r²SCAN+rVV10 predicts that In4MnMgSe8 [No. 160] has a F_vib including zero-point energy at 50 K of 25 meV per atom, a F_vib including zero-point energy at 100 K of 19 meV per atom, a F_vib including zero-point energy at 200 K of -4 meV per atom, a F_vib including zero-point energy at 298 K of -39 meV per atom, a F_vib including zero-point energy at 600 K of -190 meV per atom and a F_vib including zero-point energy at 1000 K of -450 meV per atom.
DFT-r2SCAN predicts that AlTa3P6O24 [No. 146] has a F_vib including zero-point energy at 50 K of 96 meV per atom, a F_vib including zero-point energy at 100 K of 94 meV per atom, a F_vib including zero-point energy at 200 K of 87 meV per atom, a F_vib including zero-point energy at 298 K of 73 meV per atom, a F_vib including zero-point energy at 600 K of 2 meV per atom and a F_vib including zero-point energy at 1000 K of -144 meV per atom.
r²SCAN+U gives MoSnInO6 [No. 102] a F_vib including zero-point energy at 50 K of 69 meV per atom, a F_vib including zero-point energy at 100 K of 68 meV per atom, a F_vib including zero-point energy at 200 K of 60 meV per atom, a F_vib including zero-point energy at 298 K of 45 meV per atom, a F_vib including zero-point energy at 600 K of -37 meV per atom and a F_vib including zero-point energy at 1000 K of -201 meV per atom.
r²SCAN+rVV10 gives RbAuTe [Pmma] a F_vib including zero-point energy at 50 K of 12 meV per atom, a F_vib including zero-point energy at 100 K of 1 meV per atom, a F_vib including zero-point energy at 200 K of -36 meV per atom, a F_vib including zero-point energy at 298 K of -85 meV per atom, a F_vib including zero-point energy at 600 K of -280 meV per atom and a F_vib including zero-point energy at 1000 K of -600 meV per atom.
DFT-r2SCAN predicts that RbSr4B3O9 [No. 40] has a F_vib including zero-point energy at 50 K of 80 meV per atom, a F_vib including zero-point energy at 100 K of 78 meV per atom, a F_vib including zero-point energy at 200 K of 67 meV per atom, a F_vib including zero-point energy at 298 K of 49 meV per atom, a F_vib including zero-point energy at 600 K of -41 meV per atom and a F_vib including zero-point energy at 1000 K of -212 meV per atom.
r²SCAN+rVV10 predicts that NpCuCsS3 [No. 63] has a F_vib including zero-point energy at 50 K of 30 meV per atom, a F_vib including zero-point energy at 100 K of 25 meV per atom, a F_vib including zero-point energy at 200 K of 4 meV per atom, a F_vib including zero-point energy at 298 K of -28 meV per atom, a F_vib including zero-point energy at 600 K of -168 meV per atom and a F_vib including zero-point energy at 1000 K of -414 meV per atom.
DFT-r2SCAN gives Rh2CrTe4 [No. 12] a F_vib including zero-point energy at 50 K of 24 meV per atom, a F_vib including zero-point energy at 100 K of 20 meV per atom, a F_vib including zero-point energy at 200 K of -3 meV per atom, a F_vib including zero-point energy at 298 K of -37 meV per atom, a F_vib including zero-point energy at 600 K of -186 meV per atom and a F_vib including zero-point energy at 1000 K of -443 meV per atom.
DFT-r2SCAN predicts that Ac4O2S3F2 [P-3m1] has a F_vib including zero-point energy at 50 K of 37 meV per atom, a F_vib including zero-point energy at 100 K of 33 meV per atom, a F_vib including zero-point energy at 200 K of 16 meV per atom, a F_vib including zero-point energy at 298 K of -12 meV per atom, a F_vib including zero-point energy at 600 K of -138 meV per atom and a F_vib including zero-point energy at 1000 K of -363 meV per atom.